DFT results

Task: estimate the DFT (r2SCAN) result for O12 Sr4 Ti1 V3 (C2/m) (remark: another spin order may be lower).
Answer: magnetic moment 3.0 μB/formula unit

Q: What does DFT (r2SCAN) give for CaFe3Ni2 (P6/mmm)?
A: The magnetic moment is 9.65 μB per formula unit.